## silver telluride [No. 139]
PBE+D3 results
conventional cell volume (6 atoms): 149.5 Å³

## AuSbP$_2$O$_7$ [No. 5]
MACE-MPA-0 (machine-learned potential) results
conventional cell volume (22 atoms): 311.2 Å³

## black arsenic
r2SCAN+D3(BJ) results
conventional cell volume: 186.7 Å³
number of atoms in the cell: 8
volume per atom: 23.34 Å³

## Li$_7$O$_2$I$_3$ [No. 139]
vdW-DF3-opt1 results
conventional cell volume: 390.8 Å³
number of atoms in the cell: 24

## NaAgBaCoV$_2$O$_8$ [No. 156]
DFT (PBEsol) results
conventional cell volume: 183.4 Å³
number of atoms in the cell: 14

## Ti$_2$CrIr [No. 225]
MACE-MPA-0 (machine-learned potential) results
conventional cell volume: 227.7 Å³
number of atoms in the cell: 16

## Ba3LaPb2 [Immm]
DFT (PBE) results
conventional cell volume (Z = 2): 524.6 Å³

## OsSn [P213]
WC results
conventional cell volume (8 atoms): 137.8 Å³

## In2AlP2As [I-4m2]
DFT-LDA results
conventional cell volume: 289.9 Å³
number of atoms in the cell: 12

## NiTeSe$_5$ [No. 1]
r2SCAN+rVV10 results
conventional cell volume: 1653 Å³
number of atoms in the cell: 63

## Zr5TiN6 [P63/mcm]
r2SCAN meta-GGA results
conventional cell volume (24 atoms): 279.8 Å³

## CuGa2AsS2 [I-4m2]
r2SCAN+D4+SOC results
conventional cell volume: 236.5 Å³
number of formula units Z: 2

## rutile niobium dioxide [No. 136]
MACE-MPA-0 (machine-learned potential) results
conventional cell volume (6 atoms): 73.36 Å³

## PbSn$_2$Cl$_6$ [No. 14]
r2SCAN+rVV10 results
conventional cell volume: 488.3 Å³
number of atoms in the cell: 18

## RbKAs$_2$F$_{12}$ [No. 2]
r2SCAN meta-GGA results
conventional cell volume: 231.1 Å³
number of formula units Z: 1

## GeP2 [Pa-3]
DFT (PBEsol) results
conventional cell volume (12 atoms): 208.5 Å³
volume per atom: 17.38 Å³